InAgSe2 (R-3m) by r²SCAN+SOC (remark: The undoped crystal's own electrons and holes change the coefficient by 10 μV/K or more up to 10²¹ per cm³ at 300 K, up to 10²¹ at 600 K and up to 10²¹ at 900 K, and the second set's often at heavier doping and lower temperature too. Those values hang on the overlap, and on giving electrons and holes the same relaxation time. r2SCAN can close a real gap. HSE06 gives these bands a gap of 0.15 eV) => undoped Seebeck coefficient with scattering by density of states (300 K) -66 μV/K, undoped Seebeck coefficient with scattering by density of states (600 K) -88 μV/K, undoped Seebeck coefficient with scattering by density of states (900 K) -94 μV/K
In2Cu2Te3S (C2) by HSE06+SOC => undoped Seebeck coefficient with scattering by density of states (600 K) -720 μV/K, undoped Seebeck coefficient with scattering by density of states (900 K) -480 μV/K
In2CaSr2As4 (C2/m) by HSE06+SOC => undoped Seebeck coefficient with scattering by density of states (600 K) -448 μV/K, undoped Seebeck coefficient with scattering by density of states (900 K) -285 μV/K
BiKSe2 (R-3m) by r²SCAN+SOC (remark: The undoped crystal's own electrons and holes change the coefficient by 10 μV/K or more up to 10¹⁹ per cm³ at 900 K, and the second set's often at heavier doping and lower temperature too. Those values, of which some even have their sign reversed, hang on the gap, and on giving electrons and holes the same relaxation time. r2SCAN usually makes a gap too narrow. HSE06 gives these bands a gap of 1.17 eV) => undoped Seebeck coefficient with scattering by density of states (600 K) -736 μV/K, undoped Seebeck coefficient with scattering by density of states (900 K) -477 μV/K